Calculations on CsRbHfBr6 [P-31c] with r2SCAN+rVV10 yield a V/N of 40.9 A^3/atom. With r²SCAN, we obtain for Y2Pt3PdAl2 [P3m1] (-1.5% [0001] uniaxial strain) a V/N of 18.5 A^3/atom. With r²SCAN, we obtain for Sc4GaN2S [P-6m2] an unscreened free-electron (Drude) plasma energy of 3.43 eV, a lowest principal unscreened plasma frequency of 1.12 eV, a lowest plasmon energy ħω_pl of 7.59 eV, a solar absorptance α_s (opaque) of 54 %, a light transmittance τ_v of a 10 nm layer of 37 % and a bandwidth of hyperbolic dispersion of 0.00 eV. Calculations on Eu5(BO3)3Cl [C2221] with r²SCAN yield a stiffness coefficient c11 of 168 GPa, a stiffness coefficient c12 of 54.1 GPa, a stiffness coefficient c13 of 62.4 GPa, a stiffness coefficient c22 of 108 GPa, a stiffness coefficient c23 of 61.0 GPa and a stiffness coefficient c33 of 128 GPa. Calculations on Y3Mg3PtGa2 [P-62m] with r²SCAN yield an ω_p of 3.30 eV, an RMS Fermi velocity of 4.08 ×10⁵ m/s, a product of resistivity and mean free path of 20.3 ×10⁻¹⁶ Ω m², a lowest plasma frequency ω_p of 2.47 eV, a max. plasma freq. of 4.53 eV and a ρλ product along the best axis of 11.2 ×10⁻¹⁶ Ω m². Calculations on Ag4Ga4Se7Te [P3m1] with rev-vdW-DF2 yield an E_f of -0.06 eV/atom. Calculations on MoSe2/HfNBr bilayer with r2SCAN+rVV10 with HSE06 band edges (remark: this method failed a lab check: barrier for holes) yield a valence band discontinuity ΔE_v (positive if higher in HfNBr) of -1.383 eV. In experiments on NiTiO3 (R-3), the formation enthalpy is -1201 kJ/mol (298 K). Calculations on ilmenite nickel titanate [R-3] with B3LYP yield an E_f of -2.61 eV/atom.